tetragonal Be4SeTe3 (#115); PBEsol; volume of the conventional unit cell (8 atoms): 166.1 Å³
orthorhombic IrNi2Sr2 (#71); PBEsol; cell volume (Z = 2): 201.0 Å³; volume per atom: 20.10 Å³